## rhombohedral WB2 (R-3m)
SevenNet-l3i5 (machine-learned potential) results
cell volume V (hexagonal axes, 18 atoms): 167.1 Å³
volume per atom: 9.283 Å³

## NiB (C2/m)
r²SCAN+rVV10 results
cell volume V (8 atoms): 69.10 Å³

## rhombohedral Nb3Ru4In (R-3m)
r2SCAN results
cell volume V (hexagonal axes): 381.0 Å³
number of formula units Z: 3

## Bi2PdHfSe6 (P1)
r²SCAN+rVV10 results
cell volume V (Z = 1): 267.4 Å³
volume per atom: 26.74 Å³

## monoclinic LiV2O4 (C2/m)
r²SCAN+U results
cell volume V: 294.3 Å³
number of formula units Z: 4
volume per atom: 10.51 Å³

## W2Mo2S5Te3 (P3m1)
PET-OMat-S+D3(BJ) (machine-learned potential) results
cell volume V: 236.4 Å³
number of formula units Z: 1

## LaScNi2Ga2 (C2/m)
N12 results
cell volume V (Z = 2): 214.5 Å³

## monoclinic TaAu5 (C2/m)
EAM (force field) results
remark: doubtful: it relaxed to a cell whose proportions differ from the given one's by over 8%
cell volume V: 209.4 Å³
number of atoms in the cell: 12
volume per atom: 17.45 Å³

## orthorhombic MoP2 (Cmc2_1)
PET-OMAD-S (machine-learned potential) results
cell volume V (Z = 4): 172.2 Å³
volume per atom: 14.35 Å³

## rhombohedral CoPdN3 (R3c)
PET-OMAD-S (machine-learned potential) results
cell volume V (hexagonal axes, Z = 6): 280.1 Å³
volume per atom: 9.336 Å³

## monoclinic TaNb3As2P2 (Cm)
PET-MAD-S 1.6 (machine-learned potential) results
cell volume V: 267.4 Å³
number of formula units Z: 2

## tetragonal AlAsO4 (I-4)
CHGNet 0.3.0 (machine-learned potential) results
cell volume V: 203.5 Å³
number of formula units Z: 2

## tetragonal ordered Hf0.5Zr0.5PtGe (P-4m2)
PBEsol results
cell volume V (6 atoms): 114.6 Å³
volume per atom: 19.10 Å³

## cubic AlSb (F-43m)
r2SCAN results
cell volume V: 236.5 Å³
number of formula units Z: 4

## Rb2SeBr6 (Fm-3m)
r²SCAN+rVV10 results
cell volume V: 1147 Å³
number of atoms in the cell: 36
volume per atom: 31.85 Å³

## cubic Cd3P2 (Pn-3m)
r2SCAN results
cell volume V: 237.8 Å³
number of atoms in the cell: 10
volume per atom: 23.78 Å³

## Mg2Cd2S3Te (R3m)
r2SCAN results
cell volume V (hexagonal axes): 637.1 Å³
number of formula units Z: 3

## monoclinic Cs3Au2N3 (C2/m)
r2SCAN results
cell volume V (Z = 2): 479.5 Å³

## tetragonal ZrO2 (P4_2/nmc)
PBEsol results
cell volume V (Z = 2): 66.96 Å³

## monoclinic K2MnHf2Te6 (C2/m)
r²SCAN+rVV10 results
cell volume V (22 atoms): 737.9 Å³

## trigonal ordered In0.875Ga0.125P0.625As0.375 (P3m1)
PBEsol results
cell volume V (16 atoms): 411.6 Å³

## orthorhombic ordered MgSe0.5Te0.5 (Pmn2_1)
PBEsol results
cell volume V: 236.1 Å³
number of atoms in the cell: 8

## BaNi2Ge (Pmmn)
r2SCAN results
cell volume V: 163.8 Å³
number of atoms in the cell: 8

## CsCuPTe2Se (P21/c)
r2SCAN results
cell volume V: 805.4 Å³
number of formula units Z: 4

## Sr5V3O13 (P-3)
r²SCAN+U results
cell volume V (Z = 2): 638.8 Å³
volume per atom: 15.21 Å³

## trigonal Sc3As2S (P-3m1)
r2SCAN results
cell volume V: 118.1 Å³
number of atoms in the cell: 6
volume per atom: 19.68 Å³

## cubic Heusler Mn3Ge (Fm-3m)
PBEsol results
remark: doubtful
cell volume V (Z = 4): 183.7 Å³

## TiO2(B) (C2/m)
r2SCAN results
cell volume V (24 atoms): 285.4 Å³
volume per atom: 11.89 Å³

## cubic V6GaSb (Pm-3)
r2SCAN results
cell volume V: 113.3 Å³
number of atoms in the cell: 8

## Ca2Ga2O5 (Ima2)
HSE06 results
cell volume V: 435.6 Å³
number of atoms in the cell: 36
volume per atom: 12.10 Å³

## rhombohedral RbTl2InBr6 (R-3)
r²SCAN+rVV10 results
cell volume V (hexagonal axes): 1091 Å³
number of atoms in the cell: 30

## BSb (P-6m2)
rev-vdW-DF2 results
cell volume V: 91.41 Å³
number of formula units Z: 2